{"compound": "HfV3Si8 (hafnium vanadium silicide)", "space_group": "Amm2", "method": "PET-OMAD-S (machine-learned potential)", "volume of the unit cell (24 atoms) [Å³]": 324.5}
{"compound": "BaGaSnH (barium gallium tin hydride)", "space_group": "P3m1", "method": "DFT (r2SCAN)", "unit-cell volume [Å³]": 97.08, "number of atoms in the cell": 4, "volume per atom [Å³]": 24.27}
{"compound": "Te2Se", "space_group": "P-3m1", "method": "r2SCAN+D3(BJ)", "unit cell volume [Å³]": 84.58, "number of formula units Z": 1}
{"compound": "Ba8Ta16PoO24(PO3)(PO4)15", "space_group": "R3", "method": "DFT (r2SCAN)", "unit cell volume (hexagonal axes) [Å³]": 5484, "number of formula units Z": 3, "volume per atom [Å³]": 14.28}
{"compound": "ZrGaNi6 intermetallic", "space_group": "P4/mmm", "method": "MACE-MPA-0 (machine-learned potential)", "unit cell volume [Å³]": 99.68, "number of formula units Z": 1, "volume per atom [Å³]": 12.46}
{"compound": "Rb2HgO2", "space_group": "I4/mmm", "method": "DFT (r2SCAN)", "cell volume [Å³]": 243.6, "number of atoms in the cell": 10, "volume per atom [Å³]": 24.36}
{"compound": "RbY2TlTe4 (rubidium yttrium thallium telluride)", "space_group": "P-6m2", "method": "SCAN+rVV10", "cell volume V [Å³]": 284.8, "number of formula units Z": 1, "volume per atom [Å³]": 35.60}
{"compound": "Nb2IrAl5", "space_group": "C2/m", "method": "DFT (r2SCAN)", "volume of the unit cell [Å³]": 253.0, "number of formula units Z": 2}
{"compound": "Ba5SSe4", "space_group": "Immm", "method": "hybrid DFT (HSE06)", "cell volume [Å³]": 714.1, "number of formula units Z": 2}
{"compound": "CdGa2SiAs4", "space_group": "I-42m", "method": "DFT (r2SCAN)", "cell volume V (Z = 2) [Å³]": 374.5}
{"compound": "AgCu2SbO4", "space_group": "C2/c", "method": "r2SCAN+rVV10", "unit cell volume (Z = 8) [Å³]": 761.6}
{"compound": "CaRuPtSi2", "space_group": "I-4m2", "method": "hybrid DFT (HSE06)", "conventional cell volume (10 atoms) [Å³]": 167.3}